According to SevenNet-l3i5 (machine-learned potential), Hf₂TiO₆ (space group No. 71) has a unit-cell volume of 187.2 Å³ and a number of formula units Z of 2.
At the r2SCAN level, rock salt HfC (space group No. 225) shows a cell volume V of 100.4 Å³, a number of formula units Z of 4 and a volume per atom of 12.55 Å³.
According to PET-OMat-S (machine-learned potential), TiIr₂NiSi₄ (space group No. 6) has a volume of the conventional unit cell (Z = 1) of 113.0 Å³.
According to PBEsol, Ti₅Te₄ (space group No. 87) has a cell volume V (Z = 2) of 369.9 Å³.
At the r2SCAN level, TiVB₃ (space group No. 63) shows a cell volume of 173.8 Å³ and a number of atoms in the cell of 20.
At the SevenNet-0 (machine-learned potential) level, SrCd2Sb2 (space group P-3m1) shows a volume of the conventional unit cell (5 atoms) of 157.7 Å³.
At the r2SCAN level, LiSr₂AsO (space group No. 123) shows a cell volume V of 106.1 Å³, a number of formula units Z of 1 and a volume per atom of 21.22 Å³.
At the HSE06 level, Ti₃C₂V (space group No. 194) shows a conventional cell volume of 146.3 Å³ and a number of formula units Z of 2.
At the r2SCAN+rVV10 level, RbBaP (space group No. 113) shows a unit cell volume of 492.1 Å³ and a number of formula units Z of 4.
At the PBE level, U₄Pd₇Ga₆ (space group No. 229) shows a unit cell volume (Z = 2) of 642.6 Å³.
At the PBE level, GaAl2As3 (space group Imm2) shows a volume of the conventional unit cell of 282.9 Å³ and a number of formula units Z of 2.
At the r2SCAN level, Sr2ZrSnO6 (space group Fm-3m) shows a volume of the unit cell of 552.1 Å³, a number of formula units Z of 4 and a volume per atom of 13.80 Å³.